DFT results

CaCu5-type ThIr5 was studied in DFT-PBEsol, where its unit cell volume (6 atoms) equals 104.0 Å³.
Within DFT-r2SCAN, Be3AlC2 (P6_3/mmc) is found to have a unit cell volume of 199.2 Å³ and a number of atoms in the cell of 24.